DFT results

According to DFT (r2SCAN), MgZr$_{3}$Zn$_{4}$ (space group I4/mmm, No. 139) has a unit cell volume of 286.1 Å³ and a number of formula units Z of 2.
At the DFT (r2SCAN) level, YWN$_{3}$ (space group C2/m, No. 12) shows a volume of the unit cell (Z = 4) of 288.2 Å³ and a volume per atom of 14.41 Å³.
According to DFT (r2SCAN), ZrB$_{12}$ (space group Fm$\bar{3}$m, No. 225) has a unit-cell volume (Z = 4) of 404.1 Å³.
According to rev-vdW-DF2, PbZnSe$_{2}$ (space group P3m1, No. 156) has a conventional cell volume (Z = 1) of 118.1 Å³ and a volume per atom of 29.53 Å³.
According to DFT (LDA), Sn$_{3}$Ge$_{5}$ (space group Pmm2, No. 25) has a cell volume V of 206.8 Å³ and a number of formula units Z of 1.
According to HSEsol, In$_{2}$Se (space group C2/m, No. 12) (remark: doubtful: this method may have relaxed the cell to another structure than the given one) has a unit cell volume of 322.6 Å³, a number of atoms in the cell of 12 and a volume per atom of 26.88 Å³.
According to DFT (r2SCAN), ordered CaGe$_{0.5}$Si$_{0.5}$N$_{2}$ (space group I$\bar{4}$, No. 82) has a volume of the unit cell of 200.6 Å³, a number of atoms in the cell of 16 and a volume per atom of 12.54 Å³.
At the DFT (r2SCAN) level, Nb$_{2}$TaMo (space group Cmm2, No. 35) shows a unit cell volume of 139.0 Å³ and a number of formula units Z of 2.
At the DFT (r2SCAN) level, TaIr4Ge (space group C222) shows a unit cell volume of 365.3 Å³ and a number of atoms in the cell of 24.
According to DFT (r2SCAN), Sc$_{2}$AuGe (space group P2$_{1}$/m, No. 11) has a volume of the conventional unit cell (Z = 2) of 159.5 Å³.
According to DFT (r2SCAN), Ni4InAl3 (space group P4/mmm) has a unit cell volume of 100.7 Å³ and a number of formula units Z of 1.
At the DFT (r2SCAN) level, MgPd$_{6}$Ga$_{8}$ (space group R$\bar{3}$, No. 148) shows a volume of the conventional unit cell (hexagonal axes) of 735.3 Å³ and a number of atoms in the cell of 45.
At the PET-OMat-S (machine-learned potential) level, Ba$_{2}$TiSnO$_{6}$ (space group Amm2, No. 38) shows a volume of the conventional unit cell of 283.9 Å³ and a number of formula units Z of 2.
According to r2SCAN+SOC, HfNbN (space group Cmmm, No. 65) has a unit cell volume of 173.5 Å³ and a number of formula units Z of 4.
At the PET-OMat-S (machine-learned potential) level, AgSn4Sb5 (space group I4/mmm) shows a volume of the conventional unit cell of 569.8 Å³, a number of formula units Z of 2 and a volume per atom of 28.49 Å³.
According to r2SCANh, Ag$_{2}$VCO$_{2}$F$_{6}$ (space group P$\bar{1}$, No. 2) has a unit cell volume of 187.8 Å³ and a number of formula units Z of 1.